DFT results

r2SCAN run on Sc₂S₃ in Fddd, #70 finished: total magnetic moment per formula unit = 0.00 μB